compound, space group, method, result
MgPb2SSe2, Cmc21, PBEsol, unit cell volume (24 atoms) 632.9 Å³
NbO2F, Imma, HSE06, conventional cell volume 240.1 Å³; number of formula units Z 4
MnFeCoRh, F-43m, PBE, conventional cell volume 206.4 Å³; number of formula units Z 4
Au3In, Fmmm, PBEsol, cell volume 286.3 Å³; number of atoms in the cell 16; volume per atom 17.90 Å³
TaNiSi, F-43m, MACE-MPA-0 (machine-learned potential), cell volume 178.9 Å³; number of atoms in the cell 12
AgC2S2O6F6, P-1, r2SCAN+D3(BJ), cell volume V 224.1 Å³; number of formula units Z 1
NaGaAs, C2/m, PBEsol, unit cell volume (Z = 4) 278.5 Å³; volume per atom 23.21 Å³
Pb3Bi2Te6, C2/m, r2SCANh, volume of the unit cell (22 atoms) 798.4 Å³; volume per atom 36.29 Å³